Os₄Rh₅ [I4/mmm, no. 139] by PBEsol → unit cell volume (18 atoms) 246.5 Å³
LaIr₂B₂C [I4/mmm, no. 139] by r2SCAN+SOC → cell volume V (12 atoms) 157.4 Å³
VMn₂ [I4/mmm, no. 139] by SevenNet-0 (machine-learned potential) → cell volume V (Z = 2) 69.86 Å³, volume per atom 11.64 Å³
Nb3MoCo2Cu2 [P4mm] by r2SCAN → cell volume (8 atoms) 114.1 Å³, volume per atom 14.26 Å³
CaPd4In [F-43m] by r2SCAN → unit cell volume (Z = 4) 432.7 Å³, volume per atom 18.03 Å³
SbTlF₆ [R-3, no. 148] by PET-MAD-S 1.6 (machine-learned potential) → unit cell volume (hexagonal axes) 433.8 Å³, number of formula units Z 3
SrAgCuSe₂ [C2/m, no. 12] by r2SCAN → volume of the unit cell 454.4 Å³, number of atoms in the cell 20
Mg₂SnGeO₆ [R3, no. 146] by PBE → cell volume V (hexagonal axes) 323.2 Å³, number of atoms in the cell 30, volume per atom 10.77 Å³
NiAg4Sn [C2/m] by AM05 → volume of the conventional unit cell 199.7 Å³, number of formula units Z 2
Rh₃Zn₂As [P-3m1, no. 164] by r2SCAN → conventional cell volume 81.83 Å³, number of formula units Z 1
Sr3CoON2 [P4/mmm] by r2SCAN → cell volume (7 atoms) 127.0 Å³, volume per atom 18.14 Å³
Sc₂Pt₂GeTe [I-42d, no. 122] by r2SCAN → unit cell volume (Z = 4) 493.2 Å³
LiCaSb [Pnma, no. 62] by r2SCAN → cell volume 294.7 Å³, number of formula units Z 4
Mo [Im-3m] by PBEsol → unit cell volume 30.63 Å³, number of atoms in the cell 2
Mg₃ZnIn₂P₂N₈ [P1, no. 1] by r2SCAN → volume of the unit cell 188.9 Å³, number of formula units Z 1, volume per atom 11.80 Å³
Pd₂Te₂I [Cmmm, no. 65] by r2SCAN+rVV10 → unit-cell volume (10 atoms) 252.5 Å³, volume per atom 25.25 Å³
Sr4PbSe5 [I4/m] by SevenNet-l3i5 (machine-learned potential) → unit cell volume 622.0 Å³, number of atoms in the cell 20, volume per atom 31.10 Å³
BiTe₂ [C2/m, no. 12] by rVV10 → volume of the conventional unit cell 873.7 Å³, number of formula units Z 8
Mn₄Nb₂O₉ [Cc, no. 9] by r2SCAN+U → volume of the unit cell 700.2 Å³, number of formula units Z 4, volume per atom 11.67 Å³
Ba3(BO3)P [R3m] by r2SCAN+rVV10 → volume of the unit cell (hexagonal axes) 533.3 Å³, number of atoms in the cell 24
Li2Mg3VMo6N12 [P-31m] by r2SCAN → unit cell volume 225.1 Å³, number of atoms in the cell 24
Na₂AgSrF₈ [P-1, no. 2] by r2SCAN → volume of the conventional unit cell 167.6 Å³, number of atoms in the cell 12
SrMgAu₂Si₂ [P-3m1, no. 164] by HSE06 → volume of the conventional unit cell 121.7 Å³, number of atoms in the cell 6
InAsSe [Pnma, no. 62] by r2SCAN+rVV10 → unit cell volume (12 atoms) 318.0 Å³
Zn₃TeN₄ [I-42m, no. 121] by r2SCAN+D3(BJ)+SOC → cell volume V 198.6 Å³, number of formula units Z 2
SrFeO₂F [P4/mmm, no. 123] by r2SCAN+U → volume of the unit cell 61.80 Å³, number of formula units Z 1
BaCuScS₃ [Cmcm, no. 63] by r2SCAN+rVV10 → cell volume V 505.4 Å³, number of atoms in the cell 24
HfNiCuAl [F-43m] by mBEEF → unit-cell volume (16 atoms) 222.6 Å³
Hf₂VSi₂Ge [Cmmm, no. 65] by PBEsol → unit cell volume (12 atoms) 190.2 Å³
TlAuCdS₂ [P2/c, no. 13] by PBEsol → volume of the conventional unit cell 247.2 Å³, number of formula units Z 2
bismuth antimonide (BiSb) [P6₃mc, no. 186] by PBEsol → unit-cell volume 159.3 Å³, number of formula units Z 2, volume per atom 39.83 Å³
lithium aluminum chloride (LiAlCl₄) [I-4, no. 82] by r2SCAN (remark: doubtful: it relaxed to a cell whose proportions differ from the given one's by over 8%) → conventional cell volume 316.9 Å³, number of atoms in the cell 12